Computed values

Crystal; Space group; Method; Result
In5As3S3; Cm; r2SCAN+rVV10; "unit-cell volume (Z = 2) 603.0 Å³; volume per atom 27.41 Å³"
MnPbCs₂F₆; Fm3̄m; r2SCAN+U; unit-cell volume (Z = 4) 761.2 Å³
rock-salt PbTe; Fm3̄m; revPBE; "unit-cell volume 289.4 Å³; number of formula units Z 4"
VW4Ge3; I4/mcm; DFT-r2SCAN; unit-cell volume (Z = 4) 472.2 Å³
Mg4RhCu; I422; DFT-r2SCAN; "unit-cell volume 215.0 Å³; number of formula units Z 2"
BiLaMgBaO₅; Imm2; DFT-r2SCAN; "unit-cell volume 273.5 Å³; number of atoms in the cell 18"
Mo; Fm3̄m; DFT-PBE; "unit-cell volume 64.61 Å³; number of atoms in the cell 4"
BaCa3; P63/mmc; DFT-r2SCAN; "unit-cell volume 389.1 Å³; number of formula units Z 2"